Computed values

zinc orthosilicate phase II, F$_{O}$ center by r2SCAN with HSE06 band edges (remark: further charges may be stable) => charge-state transition level (+/−) referenced to the VBM 4.65 eV, charge-state transition level (+/−) under the CBM 0.09 eV
Hf$_{3}$FePt$_{12}$ (P4/mmm, #123), neutral V$_{Pt}$ center (site 5 of 5), 32 atoms/cell by GGA-PBEsol => D(E) averaged from about 0.4 eV below to about 0.4 eV above E$_{F}$ 0.482 states/eV per atom, spin polarisation near the Fermi level -25.78 %, total spin magnetic moment of the cell 9.31 μB, largest on-site spin moment 3.451 μB
Ag$_{3}$F$_{5}$ (C2/m, #12) by r2SCAN meta-GGA (remark: the magnetic order is undecided) => net spin moment 0.12 μB per atom
AgBiO$_{2}$ (P2$_{1}$/m, #11), evaluated at temperature T = 600 K by r2SCAN+rVV10 => cubic anharmonicity of the forces at classical thermal amplitudes as a percentage of the harmonic term 26, four-phonon scattering as a percentage of all scattering of heat-carrying phonons 17, Wigner coherence term as a percentage of total κ$_{L}$ 14
Li2FeV(PO4)2 (P21/m) by r2SCAN+U => calculated VBM–CBM gap 2.32 eV
ordered SrGa$_{0.5}$Al$_{0.5}$ (P2$_{1}$/m, #11) by r2SCAN meta-GGA => density of states at the Fermi energy 0.78 per eV per atom
Sr$_{5}$Ge$_{3}$ (I4/mcm, #140) by r2SCAN meta-GGA => plasma energy ħω_p 1.12 eV, √⟨v_F²⟩ 2.41 ×10⁵ m/s, bulk resistivity × electron mean free path 101 ×10⁻¹⁶ Ω m², lowest free-carrier plasma energy 0.56 eV, ω$_{p}$,max 1.32 eV, resistivity–mean free path product along the best axis 72.5 ×10⁻¹⁶ Ω m²
SrZrO3 (Cmcm), electrons by HSE06 with spin–orbit coupling => peak relaxation-time-normalized power factor at room temperature with S at least 100 μV K⁻¹ in absolute value 5.3 ×10¹⁰ W/(m K² s), peak relaxation-time-normalized power factor at 600 K with S at least 100 μV K⁻¹ in absolute value 29 ×10¹⁰ W/(m K² s)